Simulation summary

Calculations on Mg3La4Co2 (P2/m) with PBEsol+DMFT yield an electronic heat capacity coefficient γ of 23.778 mJ/(mol K²).

Calculations on MoSn3S8 (P3m1) with PBEsol+DMFT yield an electronic heat capacity coefficient γ of 10.80 mJ/(mol K²).

Calculations on ErBi2O4Br (P4/mmm) with DFT-r2SCAN yield an isochoric heat capacity (50 K) of 52.8 J/(mol K), an isochoric heat capacity (100 K) of 96.8 J/(mol K), an isochoric heat capacity (200 K) of 147.2 J/(mol K), an isochoric heat capacity (298 K) of 170.4 J/(mol K), an isochoric heat capacity (600 K) of 191.2 J/(mol K) and an isochoric heat capacity (1000 K) of 196.8 J/(mol K).

With DFT-r2SCAN, we obtain for YNiGa (P6_3/mmc) an energy above hull of 37 meV/atom, a cohesive energy of 4.49 eV/atom, a states at Fermi level of 0.76 per eV per atom, an unenhanced Sommerfeld coefficient of 5.40 mJ/(mol K²) and a density of 6.51 g/cm³.

With DFT-r2SCAN, we obtain for V4Mo3Ru (Pmmm) an energy above hull of 3 meV/atom, a cohesive energy of 5.47 eV/atom, a states at Fermi level of 0.50 per eV per atom, an unenhanced Sommerfeld coefficient of 9.44 mJ/(mol K²) and a density of 8.76 g/cm³.

With PBEsol+DMFT, we obtain for ScFeC2 (Amm2) (-0.8% equibiaxial strain in (001)) an electronic heat capacity coefficient γ of 13.144 mJ/(mol K²).

Calculations on LaRuAl (Pnma) with DFT-r2SCAN yield an energy above hull of 66 meV/atom, a cohesive energy of 5.11 eV/atom, a states at Fermi level of 0.63 per eV per atom, an unenhanced Sommerfeld coefficient of 4.44 mJ/(mol K²) and a density of 7.18 g/cm³.

Calculations on BiNbO4 (Pnna) with r²SCAN, harmonic yield a ratio of the lowest phonon gap's upper edge to its lower (1 if there is no gap) by r2SCAN of 1, a zero-point energy by r2SCAN of 61.5 meV per atom and a vibrational entropy at 298 K by r2SCAN of 137.4 J/(mol K). Experiment gives BiNbO4 (phase not stated) a standard entropy of 147.9 J/(mol K) (298.15 K, low-temperature heat capacity).

Calculations on KEu4F10 (I4/m) with DFT-r2SCAN yield an energy above hull of 0.0 meV/atom, a cohesive energy of 5.28 eV/atom, a states at Fermi level of 1.10 per eV per atom, an unenhanced Sommerfeld coefficient of 38.8 mJ/(mol K²) and a density of 5.75 g/cm³.

Calculations on HfNbSe2Te2 (P-3m1) with PBEsol+DMFT yield an electronic heat capacity coefficient γ of 11.466 mJ/(mol K²).

With DFT-r2SCAN, we obtain for BaLaSn2 (Cmcm) an energy above hull of 33 meV/atom, a cohesive energy of 3.97 eV/atom, a states at Fermi level of 0.48 per eV per atom, an unenhanced Sommerfeld coefficient of 4.52 mJ/(mol K²), a density of 5.89 g/cm³ and a formation energy with spin-orbit coupling of -0.853 eV/atom.

With PET-MAD, harmonic, on a structure that the potential relaxed and DFT didn't, we obtain for InGa2 (R-3m) a ratio of the lowest phonon gap's upper edge to its lower (1 if there is no gap) by a learned potential of 1.16, a zero-point energy by a learned potential of 19.7 meV per atom and a vibrational entropy at 298 K by a learned potential of 139.8 J/(mol K).

Calculations on Ca5Sb3 (P6_3/mcm) with r²SCAN+rVV10 yield an energy above hull of 9 meV/atom, a cohesive energy of 3.62 eV/atom, a states at Fermi level of 0.09 per eV per atom, an unenhanced Sommerfeld coefficient of 1.76 mJ/(mol K²), a density of 3.85 g/cm³ and a formation energy with spin-orbit coupling of -1.186 eV/atom.

With DFT-r2SCAN, we obtain for BiInO4 (P2/c) an isochoric heat capacity (50 K) of 21.6 J/(mol K), an isochoric heat capacity (100 K) of 52.8 J/(mol K), an isochoric heat capacity (200 K) of 95.4 J/(mol K), an isochoric heat capacity (298 K) of 118.2 J/(mol K), an isochoric heat capacity (600 K) of 139.8 J/(mol K) and an isochoric heat capacity (1000 K) of 145.8 J/(mol K).

With DFT-r2SCAN, we obtain for Y2PdZn2 (C2/m) an energy above hull of 61 meV/atom, a cohesive energy of 3.64 eV/atom, a states at Fermi level of 0.62 per eV per atom, an unenhanced Sommerfeld coefficient of 7.35 mJ/(mol K²) and a density of 6.51 g/cm³.

Calculations on SrMgTe2 (R-3m) with r²SCAN+rVV10 yield a vibrational entropy (50 K) of 26.4 J/(mol K), a vibrational entropy (100 K) of 71.2 J/(mol K), a vibrational entropy (200 K) of 132.0 J/(mol K), a vibrational entropy (298 K) of 170.0 J/(mol K), a vibrational entropy (600 K) of 238.8 J/(mol K) and a vibrational entropy (1000 K) of 289.6 J/(mol K).

With PBEsol+DMFT, we obtain for MoNbSeTe3 (P3m1) an electronic heat capacity coefficient γ of 11.382 mJ/(mol K²).

Calculations on Cu14ZnSi (Amm2) with DFT-r2SCAN yield an energy above hull of 29 meV/atom, a cohesive energy of 3.81 eV/atom, a states at Fermi level of 0.31 per eV per atom, an unenhanced Sommerfeld coefficient of 11.8 mJ/(mol K²) and a density of 8.79 g/cm³.

With DFT-r2SCAN, we obtain for SrScAsH2 (Cmcm) an isochoric heat capacity (50 K) of 22.0 J/(mol K), an isochoric heat capacity (100 K) of 49.5 J/(mol K), an isochoric heat capacity (200 K) of 70.5 J/(mol K), an isochoric heat capacity (298 K) of 84.0 J/(mol K), an isochoric heat capacity (600 K) of 108.0 J/(mol K) and an isochoric heat capacity (1000 K) of 118.0 J/(mol K).

Calculations on AlGeTe3 (P-31m) with r²SCAN+rVV10 yield a vibrational entropy (50 K) of 31.5 J/(mol K), a vibrational entropy (100 K) of 80.0 J/(mol K), a vibrational entropy (200 K) of 150.0 J/(mol K), a vibrational entropy (298 K) of 196.0 J/(mol K), a vibrational entropy (600 K) of 281.0 J/(mol K) and a vibrational entropy (1000 K) of 344.5 J/(mol K).

Calculations on a (001) slab of Ti4SnTe8 (F-43m) (11.2 Å thick film) with PBEsol+DMFT yield an electronic heat capacity coefficient γ of 66.66 mJ/(mol K²).

With DFT-r2SCAN, we obtain for VIr7 (Fm-3m) an energy above hull of 18 meV/atom, a cohesive energy of 7.08 eV/atom, a states at Fermi level of 0.66 per eV per atom, an unenhanced Sommerfeld coefficient of 12.48 mJ/(mol K²), a density of 20.64 g/cm³ and a formation energy with spin-orbit coupling of -0.258 eV/atom.

With DFT-r2SCAN, we obtain for La4YMg3 (P4/mmm) an energy above hull of 22 meV/atom, a cohesive energy of 3.20 eV/atom, a states at Fermi level of 0.80 per eV per atom, an unenhanced Sommerfeld coefficient of 15.12 mJ/(mol K²) and a density of 4.54 g/cm³.

With DFT-r2SCAN, we obtain for NbVMn (Imma) an energy above hull of 48 meV/atom, a cohesive energy of 4.88 eV/atom, a states at Fermi level of 0.60 per eV per atom, an unenhanced Sommerfeld coefficient of 4.23 mJ/(mol K²) and a density of 7.59 g/cm³.

Calculations on SrNi2Al (R-3m) with DFT-r2SCAN yield an energy above hull of 61 meV/atom, a cohesive energy of 4.00 eV/atom, a states at Fermi level of 0.55 per eV per atom, an unenhanced Sommerfeld coefficient of 5.20 mJ/(mol K²) and a density of 4.89 g/cm³.

With PBEsol+DMFT, we obtain for Ta3W4Mo (Pmm2) an electronic heat capacity coefficient γ of 14.832 mJ/(mol K²).

Calculations on V3N (P6_322) (in the unit cell of W3N) with PBEsol+DMFT yield an electronic heat capacity coefficient γ of 14.064 mJ/(mol K²).

Calculations on Nb2WMn (P4/mmm) with DFT-r2SCAN yield an energy above hull of 80 meV/atom, a cohesive energy of 5.98 eV/atom, a states at Fermi level of 0.61 per eV per atom, an unenhanced Sommerfeld coefficient of 5.72 mJ/(mol K²), a density of 10.89 g/cm³ and a formation energy with spin-orbit coupling of 0.043 eV/atom.

With PBEsol+DMFT, we obtain for HfNb2N3 (P-6m2) an electronic heat capacity coefficient γ of 3.834 mJ/(mol K²).

With PBEsol+DMFT, we obtain for a (100) slab of Ti2VC3 (I4/mmm) (7.5 Å thick film) an electronic heat capacity coefficient γ of 5.388 mJ/(mol K²).

Calculations on NiCuPTe2 (Cmc2_1) with PBEsol+DMFT yield an electronic heat capacity coefficient γ of 6.210 mJ/(mol K²).

Calculations on La2CuRhO6 (P2_1/m) with r²SCAN+U yield an energy above hull of 1 meV/atom, a states at Fermi level of 0.19 per eV per atom, an unenhanced Sommerfeld coefficient of 4.5 mJ/(mol K²) and a density of 7.24 g/cm³.